Calculated properties

Formula, Symmetry, Theory, Unit cell volume [Å³], Number of formula units Z, Volume per atom [Å³]
GaIn2P3, #63, GGA-PBEsol, 549.2, 4, 22.88